Simulation summary

Crystal & Space group & Method & Remark & Total moment μ$_{tot}$ [μB per formula unit] \\
\hline
Sr$_3$Mg$_2$CdZn$_3$Sb$_6$ & P31m & r²SCAN & - & 0.00 \\
LuCuMgTe$_3$ & R3m & r²SCAN & - & 0.00 \\
Mn$_4$Pt$_2$CuAg & C222 & SOGGA11 & not the ground state & 16.19 \\
SrOsH$_8$ & Ccce & r²SCAN+rVV10 & - & 0.00 \\
RhNi4 & I4/m & optB88-vdW & - & 3.18 \\
CsSnBr$_3$ & Pbam & r²SCAN+rVV10 & - & 0.00 \\
LiAg$_4$Sb & Cmmm & r²SCAN & - & 0.00 \\
MnGa$_6$ & P2$_1$/m & r²SCAN & - & 0.00 \\
Ruddlesden–Popper Cs$_2$SnI$_2$Cl$_2$ & - & r²SCAN+rVV10 & - & 0.00 \\
In$_2$Sn$_2$S$_5$ & Cmc2$_1$ & r²SCAN+rVV10 & - & 0.00 \\
Sc$_5$SeS$_4$ & R$\bar{3}$m & r²SCAN+rVV10 & - & 0.00 \\
RuIr2Co2 & P-3m1 & LDA & other calculations of this phase find no net moment & 3.04 \\
orthorhombic YF$_3$ & Pnma & HSE06+D3 & - & 0.00 \\
C2H5S2Cl9 & P1 & r²SCAN+D3 & - & 0.00 \\
huntite-type YGa$_3$(BO$_3$)$_4$ & - & r²SCAN & - & 0.00 \\
Mn$_3$RuN & Pm$\bar{3}$m & r²SCAN & - & 0.00 \\